formula  symmetry  functional  remark  result
trigonal Ni₁₅Si₂₄Bi  No. 156  r2SCAN  -  total magnetic moment 0.00 μB/formula unit
tetragonal Na₂MgAlGe₂  No. 115  r2SCAN  -  magnetic moment 0.00 μB per formula unit
orthorhombic VZn₅Pt₃  No. 44  HSE06  another spin order may be lower  net magnetic moment 2.56 μB per formula unit
Ba3InN  Amm2  r2SCAN  -  net magnetic moment 0.00 μB per formula unit
orthorhombic chromium(II) chloride  No. 58  r2SCAN+U  in its own antiferromagnetic order  net moment 0.00 μB/formula unit
CuSi2N3  Cmc21  HSE06  -  magnetic moment per formula unit 0.00 μB
tetragonal RePN₄  No. 82  r2SCAN+rVV10  -  net magnetic moment 0.00 μB per formula unit
orthorhombic Mg₂SeS  No. 59  SCAN  -  total spin moment 0.00 μB per formula unit
orthorhombic BaSiN₂  No. 64  HSE06  -  total magnetic moment 0.00 μB/formula unit
monoclinic molybdenum pentafluoride  No. 12  MS2  -  magnetic moment 0.00 μB per formula unit
tetragonal TaCo₄Al₃  No. 139  r2SCAN  -  total magnetic moment 2.25 μB per formula unit
tetragonal MnPd₁₉  No. 123  r2SCAN  -  magnetic moment 11.57 μB per formula unit
majindeite (Mg₂Mo₃O₈)  -  r2SCANh  -  net magnetic moment 0.00 μB per formula unit
tetragonal LaHgTe  No. 129  r2SCAN  -  net magnetic moment 0.00 μB per formula unit
monoclinic BiRuI  No. 11  r2SCAN  -  total magnetic moment 0.00 μB per formula unit
orthorhombic MnFeP₂  No. 31  PBEsol  -  magnetic moment per formula unit 0.90 μB
Ga4Bi3As  I-42m  r2SCAN+rVV10  -  net magnetic moment 0.00 μB per formula unit
orthorhombic LiPr₂O₃H  No. 71  LDA+U  another spin order may be lower  net moment per formula unit 4.00 μB
rhombohedral NaF₃  No. 166  r2SCAN  -  total magnetization per formula unit 0.00 μ_B
monoclinic HfMoSe₄  No. 6  r2SCAN+rVV10  -  net moment per formula unit 0.00 μB
cubic Sc₆Zr₂CN₆  No. 225  r2SCAN  -  magnetic moment per formula unit 0.00 μB
rhombohedral Nd₂Ir₃Pt  No. 166  r2SCAN  another spin order may be lower  net moment 6.58 μB/formula unit
orthorhombic NiCo  No. 70  LDA  another spin order may be lower  magnetic moment 2.23 μB/formula unit
monoclinic Ti₄CN  No. 14  r2SCAN  -  magnetic moment 0.00 μB/formula unit